Calculated properties

HfNb2CN2 [P-3m1] by r2SCAN meta-GGA → conventional cell volume (6 atoms) 67.62 Å³
Ca3TiOS4 [No. 2] by r2SCAN meta-GGA → conventional cell volume 1471 Å³, number of atoms in the cell 72
10H-zinc(II) sulfide by PET-OMAD-S (machine-learned potential) → conventional cell volume (20 atoms) 384.5 Å³
Ga2SnGeS6 [No. 43] by r2SCAN meta-GGA → conventional cell volume (160 atoms) 3907 Å³, volume per atom 24.42 Å³
Fe7Ga [No. 225] by r²SCAN+rVV10 → conventional cell volume (Z = 4) 385.5 Å³
Mg2Zn3SeSTe3 [No. 20] by r2SCAN meta-GGA → conventional cell volume (40 atoms) 1086 Å³
Ti5Ir6Zn [No. 71] by r²SCAN+D3(BJ)-ATM → conventional cell volume 348.9 Å³, number of atoms in the cell 24
PbU3O8 [No. 2] by r²SCAN+U → conventional cell volume 165.6 Å³, number of formula units Z 1, volume per atom 13.80 Å³
CaV4CoInSi [No. 12] by r2SCAN meta-GGA → conventional cell volume (96 atoms) 1547 Å³
TlTaB2O6 [No. 31] by DFT (PBE) → conventional cell volume (Z = 2) 291.8 Å³
RbLi3Al4H4 [No. 6] by PET-OMAD-S (machine-learned potential) → conventional cell volume 229.2 Å³, number of atoms in the cell 12
Zr5Rh4Cu [No. 123] by DFT (PBEsol) → conventional cell volume 171.2 Å³, number of formula units Z 1
FeCoNi3 [No. 8] by HSE06 hybrid DFT (remark: doubtful: the cell isn't fully relaxed) → conventional cell volume (Z = 2) 120.2 Å³
PrFe6Ge6 [Cmcm] by DFT (PBE) → conventional cell volume 759.7 Å³, number of formula units Z 4
La2CuN3 [Immm] by r²SCAN+rVV10 → conventional cell volume (12 atoms) 178.7 Å³
Mg3La3CoPd2 [P-62m] by PET-OMat-S (machine-learned potential) → conventional cell volume (Z = 1) 211.2 Å³
Ag3CdGa2Te6 [No. 6] by OFR2 → conventional cell volume 367.6 Å³, number of formula units Z 1
Al2Cr4Se9 [No. 165] by r2SCAN meta-GGA → conventional cell volume (30 atoms) 606.3 Å³
Be2Ru [P63/mmc] by DFT (PBEsol) → conventional cell volume (12 atoms) 112.2 Å³, volume per atom 9.350 Å³
Ti3Pt [No. 194] by r2SCAN meta-GGA → conventional cell volume 129.2 Å³, number of formula units Z 2
kesterite Ag2ZnSiSe4 by HSE06 hybrid DFT → conventional cell volume 390.2 Å³, number of atoms in the cell 16, volume per atom 24.38 Å³
Pb4Ga4GeS12 [No. 114] by LAK → conventional cell volume 1070 Å³, number of atoms in the cell 42, volume per atom 25.47 Å³
MgHN [Ama2] by PBEsol+D3(BJ) → conventional cell volume (Z = 4) 111.7 Å³
Ti5Co4Cu [No. 123] by SevenNet-l3i5 (machine-learned potential) → conventional cell volume (Z = 1) 133.5 Å³
CaGa2 [No. 194] by DFT (PBE) → conventional cell volume 130.6 Å³, number of formula units Z 2
In4GaP3Sb2 [No. 44] by r2SCAN meta-GGA → conventional cell volume 561.5 Å³, number of formula units Z 2, volume per atom 28.07 Å³
orthorhombic antiperovskite Ca3GeO [No. 62] by HSE06 hybrid DFT → conventional cell volume (20 atoms) 420.8 Å³
NbOF3 (niobium oxide trifluoride) [No. 44] by HSE06+D3 → conventional cell volume 132.4 Å³, number of formula units Z 2, volume per atom 13.24 Å³
In2B [No. 11] by r2SCAN meta-GGA → conventional cell volume 1467 Å³, number of formula units Z 24
NiRhBiTe [No. 156] by r2SCAN meta-GGA → conventional cell volume (Z = 1) 78.64 Å³
La4Ag2InGa [No. 166] by DFT (PBEsol) → conventional cell volume (hexagonal axes) 650.0 Å³, number of formula units Z 3
RbAlS2 [No. 40] by r2SCAN meta-GGA → conventional cell volume 506.9 Å³, number of formula units Z 4